Crystal	Space group	Method	Longest distance from Zr to its first shell of neighbours [Å]
BSb2Ti2Zr4	Amm2, #38	DFT-r2SCAN	3.100